According to the study of a defect in DD-RSH-CAM (with r2SCAN+rVV10's lattice and size correction), the point defect N_Se in β-GaSe [P6_3/mmc] has a defect's acceptor level by DD-RSH-CAM, above the valence-band top of 0.58 eV and a defect's deepest level by DD-RSH-CAM, from the nearer band edge of 0.58 eV.

At the the study of a defect in DD-RSH-CAM (with r2SCAN's lattice and size correction) level, the point defect Ag_Cd in orthorhombic CdGaNO [Pca2_1] shows a defect's acceptor level by DD-RSH-CAM, above the valence-band top of 1.21 eV and a defect's deepest level by DD-RSH-CAM, from the nearer band edge of 0.84 eV.